Computed values

## TiHf2O6 in Pbcn, gap: G0W0
the Bethe-Salpeter equation (on r2SCAN's bands, from G0W0's gap) results
theoretical excitation energy of the lowest bright exciton (using the G0W0 quasiparticle gap): 4.71 eV